Q: What does PBE give for B2O2S (R3)?
A: The net magnetization is 0.00 μ_B/atom.

Q: What does r²SCAN+U give for NiMnRh2O6 (nickel manganese rhodium oxide) (R3)?
A: The maximum magnetic moment on an individual atom is 3.00 Bohr magnetons, the magnetization is 0.12 T and the ferromagnetic stabilization energy relative to the lowest competing magnetic order is -3 meV per magnetic atom.

Task: estimate the PET-OMat-S (machine-learned potential) result for VWSi (F-43m).
Answer: lowest zone-centre optic mode frequency (negative when imaginary) 171.2 cm^-1

Q: What does r²SCAN+rVV10 give for Rb2Na3Nb5O15 (rubidium sodium niobium oxide) (R3c)?
A: The net magnetization is 0.00 μ_B/atom.

Task: estimate the r2SCAN result for LaWC2 (lanthanum tungsten carbide) (Pnma).
Answer: mass per unit volume 9.61 g/cc, cohesive energy Ec 6.98 eV/atom and DOS at EF 0.29 per eV per atom

Task: estimate the r2SCAN result for Li4RhGe (lithium rhodium germanide) (Immm).
Answer: unscreened plasma frequency ωp from the r²SCAN functional 4.66 eV, electrical resistivity of a square nanowire 8 nm wide at room temperature (r2SCAN) 15.7 μΩ·cm, phonon-limited resistivity at 77 K from the Ziman formula (r2SCAN) 2.23 μΩ·cm, r2SCAN relative temperature coefficient of the electron-phonon resistivity, d(ln ρ)/dT, at room temperature 0.382 % per K, Drude momentum relaxation time at room temperature calculated with r²SCAN 13.9 fs and electrical resistivity anisotropy ratio (max/min) 3.71

Q: What does SCAN give for T2-Al2MgC2 (under biaxial strain of -1.6% in the (11-20) plane)?
A: The theoretical lowest direct band-gap energy E_dir is 3.261 eV.

Task: estimate the r²SCAN+rVV10 result for ordered Mg0.5Hg0.5Te (Pmc21).
Answer: B0 40 GPa

Q: What does PBE give for BaTiTe3 (barium titanium telluride) (P63/mmc)?
A: The electronic DOS in a window of about ±0.4 eV centered on the Fermi energy is 0.491 states/eV per atom.

Q: What does r²SCAN+U give for AgWF8 (silver tungsten fluoride) (P21/m)?
A: The maximum magnetic moment on an individual atom is 0.47 Bohr magnetons, the magnetization is 0.00 T and the ferromagnetic stabilization energy relative to the lowest competing magnetic order is -79.5 meV per magnetic atom.

Q: What does PET-OMAD-S (machine-learned potential) give for ZrCo2Si2 (Fmmm)?
A: The volume per atom is 13.1 Å³ per atom.

Q: What does PBEsol give for RhNi2Al3 (C2/m)?
A: The shortest nearest-neighbor distance is 2.486 angstrom.